Simulation summary

r²SCAN run on Ag3O (P-31m, trigonal) finished: intraband plasma energy at the r2SCAN level = 1.76 eV, line resistivity at 8 nm linewidth and 300 K (square cross-section, r2SCAN) = 106.7 uOhm cm, phonon-limited resistivity at 77 K from the Ziman formula (r2SCAN) = 8.37 uOhm cm, Drude momentum relaxation time at T = 300 K calculated with r²SCAN = 28.2 fs, r2SCAN phonon-limited TCR at 300 K = 0.381 % per K, r2SCAN electrical resistivity anisotropy ratio (max/min) = 1.58